Q: What does HSE06 give for Ca2Hf3O8 in C2/m, monoclinic?
A: The computed minimum direct band gap is 5.96 eV.

Task: estimate the r²SCAN+rVV10 result for Ga2TeS4 in I4/m.
Answer: atomic volume 23.0 Å³ per atom

Task: estimate the PBEsol result for an I(Te) center in MgPtTe in F-43m, cubic (1 in every 8 substituted).
Answer: DOS near EF (about ±0.4 eV) 0.236 states/eV per atom

Task: estimate the r²SCAN with HSE06 band edges result for a C(P) center in Mg2SnSiP4 in I-4, tetragonal.
Answer: (0/-1) acceptor level above the valence band 0.49 eV and (0/-1) acceptor level below the conduction band 1.85 eV

Q: What does r²SCAN+rVV10 give for LaMg3Sb3 in R-3, rhombohedral (T = 600 K)?
A: The lattice thermal conductivity κL is 1.7 W/(m·K), the isotope-pure lattice thermal conductivity (LTC) is 1.7 W/(m·K), the lattice thermal conductivity at a grain size of 100 nm is 1.2 W/(m·K), the phononic thermal diffusivity is 1.3 mm²/s, the CV is 1.33 MJ/(m³ K) and the heat-capacity-weighted phonon–phonon linewidth in per cent of frequency is 2.6.

Q: What does r²SCAN+U give for the (10-10) surface of BaAg2MnV2O8 in P-3 (ending in O (out of AgVO2) over AgVO (out of AgVO2) and O)?
A: The position of filled surface states above the valence band edge is 0.44 eV and the tensile surface stress τ averaged over in-plane directions is 1.7 N/m.

Q: What does r²SCAN+U give for Ba3NiSb2O9 in P6_3/mmc, hexagonal (T = 300 K)?
A: The lattice thermal conductivity κL is 2.5 W/(m·K), the isotope-pure lattice thermal conductivity (LTC) is 2.5 W/(m·K), the lattice thermal conductivity at a grain size of 100 nm is 2.1 W/(m·K), the phononic thermal diffusivity is 1.0 mm²/s, the CV is 2.37 MJ/(m³ K) and the heat-capacity-weighted phonon–phonon linewidth in per cent of frequency is 3.0.

Task: estimate the r²SCAN+U result for ZnNiFe4O8 in R3m, rhombohedral.
Answer: lattice vibrational free energy at 50 K 66 meV per atom, lattice vibrational free energy at 100 K 65 meV per atom, lattice vibrational free energy at 200 K 58 meV per atom, lattice vibrational free energy at 298 K 43 meV per atom, lattice vibrational free energy at 600 K -37 meV per atom and lattice vibrational free energy at 1000 K -201 meV per atom